hexagonal WReS₄ [No. 187] / rev-vdW-DF2 / magnetic moment 0.49 μB/formula unit
FeCu12In3 [P4/mmm] / r2SCAN meta-GGA (remark: another spin order may be lower) / magnetic moment 2.77 μB/formula unit
L10 FePt / TPSS / magnetic moment 3.36 μB/formula unit
orthorhombic CrGe₂S₃ [No. 71] / DFT-LDA (remark: another spin order may be lower) / magnetic moment 4.00 μB/formula unit
triclinic PbSn₃Nb₄O₁₂F₄ [No. 2] / r²SCAN+rVV10 / magnetic moment 0.00 μB/formula unit
triclinic Cs₆Tl₄Ca₅Br₂₀ [No. 1] / r²SCAN+rVV10 / magnetic moment 0.00 μB/formula unit
hexagonal PrCuSn [No. 186] / r2SCAN meta-GGA (remark: 4f moments left out) / magnetic moment 0.00 μB/formula unit
orthorhombic LuCo₂Tl [No. 51] / DFT (PBEsol) (remark: the magnetic order is undecided) / magnetic moment 2.27 μB/formula unit